Computed values

Q: What does PET-OMAD-S (machine-learned potential) give for Zr$_{2}$Si$_{2}$TeSe (P4mm) (-2% biaxial strain in the (110) plane)?
A: The wavenumber of the lowest-lying optical phonon at the Brillouin zone centre (negative if imaginary) is 95.71 cm-1.

Task: estimate the r2SCAN result for the holmium nickel boride Ho$_{2}$Ni$_{3}$B$_{6}$ (Cmmm).
Answer: density of electronic states at ε$_{F}$ 0.32 per eV per atom

Q: What does SOGGA give for SrTiF$_{6}$ (strontium hexafluorotitanate) (R$\bar{3}$m) (-2.25% biaxial strain in the (0001) plane, other dimensions held)?
A: The wavenumber of the lowest-lying optical phonon at the Brillouin zone centre (negative if imaginary) is -73.54 cm-1, the orientationally averaged electronic relative permittivity ε$_{r}$,∞ is 2.754, the orientationally averaged refractive index in the long-wavelength limit is 1.660 and the signed birefringence (n$_{ε}$ − n$_{ω}$) is 0.043.

Q: What does r2SCAN give for SrAlON (Pca2$_{1}$)?
A: The stiffness coefficient c$_{11}$ is 185 GPa, the stiffness coefficient c$_{12}$ is 77.7 GPa, the stiffness coefficient c$_{13}$ is 82.5 GPa, the stiffness coefficient c$_{22}$ is 168 GPa, the stiffness coefficient c$_{23}$ is 59.7 GPa and the stiffness coefficient c$_{33}$ is 261 GPa.

Task: estimate the HSE06 with spin–orbit coupling result for free carriers (electrons) in ordered In$_{0.5}$Al$_{0.5}$Se (I4/mcm).
Answer: Seebeck coefficient at 900 K and a carrier concentration of 1e+18 cm⁻³ -2 μV K⁻¹, Seebeck coefficient at 900 K and a carrier concentration of 1e+19 cm⁻³ -4 μV K⁻¹ and Seebeck coefficient at 900 K and a carrier concentration of 1e+20 cm⁻³ -23 μV K⁻¹

Q: What does r2SCAN give for the (100) surface of In3Al2P2As3 (Imm2) (6.2 Å film)?
A: The surface electron affinity χ is 4.69 eV.

Q: What does r2SCAN give for a Ga-on-Sn substitution (GaSn) in intermetallic Sc$_{5}$Sn$_{3}$ (P6$_{3}$/mcm) (1 in 12)?
A: The lattice parameter a is 8.388 angstrom, the length of lattice vector c is 6.097 angstrom, the ⟨d$_{NN}$⟩ (dopant site, 11-fold coordination) is 3.084 angstrom and the change in average atomic volume is -0.807 %.

Q: What does HSE06 give for NiSi(100) film on Si(111) substrate, Sc on the Ni site at the interface (1.3×10¹⁴ per cm²) (remark: another sort of site lies lower; an idealized interface; the same calculation in r2SCAN failed its lab check)?
A: The n-type SBH is 0.54 eV and the φ$_{B}$,p is 0.61 eV.

Q: What does r2SCAN give for intermetallic ZrTi$_{4}$In (Cmmm)?
A: The spectral width of the hyperbolic regime is 0.00 eV and the interband ε$_{2}$ averaged over 800–2500 nm is 42.

Task: estimate the r2SCAN result for a pair made of a N-on-S substitution and a Mo-on-W substitution (NS–MoW) in tungstenite (tungsten disulfide) (P6$_{3}$/mmc).
Answer: charge-state transition level (0/1-) referenced to the VBM 0.11 eV

Task: estimate the r2SCAN result for BaSn(SO4)2 (P-3).
Answer: Ba 5p PDOS per atom integrated over occupied states 6.0, DOS-weighted average of E − E$_{VBM}$ over occupied Ba 5p states -11.13 eV, Sn 5s PDOS per atom integrated over occupied states 1.9, DOS-weighted average of E − E$_{VBM}$ over occupied Sn 5s states -3.16 eV, Sn 5p PDOS per atom integrated over occupied states 0.8 and DOS-weighted average of E − E$_{VBM}$ over occupied Sn 5p states -5.46 eV

Task: estimate the r2SCAN result for intermetallic Co$_{2}$Ga$_{3}$ (P$\bar{3}$m1).
Answer: bulk modulus B 141 GPa

Q: What does r²SCAN+rVV10 give for C$_{16}$H$_{15}$N$_{3}$O$_{3}$S (P$\bar{1}$)?
A: The calculated minimum direct band gap is 2.16 eV.

Task: estimate the r2SCAN result for the scandium magnesium carbide Sc$_{3}$MgC$_{4}$ (Immm).
Answer: volumetric mass density 3.55 g/cc, E$_{hull}$ (compound itself excluded from the hull) 30 meV/atom, atomization energy per atom 5.99 eV/atom and N(E$_{F}$) 0.24 per eV per atom

Task: estimate the r²SCAN+U result for orthorhombic yttrium orthoferrite (at 600 K).
Answer: third-order anharmonic force in classically sampled thermal configurations as a percent of the harmonic force 20, four-phonon percentage of the total scattering rate of heat-carrying phonons 14 and coherences' conductivity κ$_{C}$ as a percentage of total lattice thermal conductivity 26

Q: What does PBEsol give for the lead copper oxide PbCu$_{2}$O$_{3}$ (Cmmm) (on the lattice of BaCu2O3) (remark: doubtful: a control may not isolate what it is meant to, or may not be quite as described; without LO-TO splitting)?
A: The highest phonon wavenumber at q = 0 (without LO–TO splitting) is 613 cm-1.

Task: estimate the r2SCAN result for intermetallic VPd$_{9}$Sn$_{2}$ (P4/mmm) (remark: metallic, and in good metals electrons carry most of the heat).
Answer: Pugh's ratio B/G 2.57, longitudinal wave velocity 4.84 km/s, sound velocity v$_{T}$ (shear mode) 2.45 km/s, average speed of sound 2.75 km/s, Debye temperature (Θ$_{D}$) 328 K and minimum phonon thermal conductivity 0.87 W/(m K)

Task: estimate the PET-OMat-S (machine-learned potential) result for intermetallic Li$_{3}$MgPt$_{4}$Zn$_{4}$ (Cm) (remark: without LO-TO splitting).
Answer: highest phonon wavenumber at q = 0 (without LO–TO splitting) 410 cm-1

Q: What does r²SCAN+rVV10 give for Bi$_{4}$SiTe$_{7}$ (P$\bar{3}$m1)?
A: The bulk modulus B is 32 GPa.

Q: What does r2SCAN give for ZrTiGe (P4/nmm)?
A: The stiffness coefficient c$_{11}$ is 192 GPa, the stiffness coefficient c$_{12}$ is 125 GPa, the stiffness coefficient c$_{13}$ is 70.9 GPa, the stiffness coefficient c$_{33}$ is 288 GPa, the stiffness coefficient c$_{44}$ is 84.4 GPa and the stiffness coefficient c$_{66}$ is 129 GPa.

Q: What does MACE-MPA-0 (machine-learned potential) give for Hg4SSeTe2 (R3m) (on the lattice of Cd4SSeTe2) (remark: without LO-TO splitting)?
A: The highest phonon wavenumber at q = 0 (without LO–TO splitting) is 221 cm-1.

Q: What does HISS give for Ba2SrMn2O8 (R-3m)?
A: The transverse acoustic velocity v$_{T}$ in polycrystalline form is 2.624 km/s and the θ$_{D}$ from the mean sound velocity is 355.3 K.

Task: estimate the r²SCAN+U result for RbCeZn2Cl8 (R-3).
Answer: valence-band separation E$_{v1}$ − E$_{v2}$ within the VBM spin channel 0.86 eV and depth of the opposite-spin valence-band top below the VBM 0.86 eV

Task: estimate the HSE06 with spin–orbit coupling result for Ge/Hg$_{x}$Zn$_{1-x}$S (x = 0.3125), (110) orientation, at the in-plane lattice constant of GaAs.
Answer: valence-band edge of Ge above that of Hg$_{0.3125}$Zn$_{0.6875}$S 1.618 eV, calculated bandgap of Ge 0.711 eV and calculated bandgap of Hg$_{0.3125}$Zn$_{0.6875}$S 1.910 eV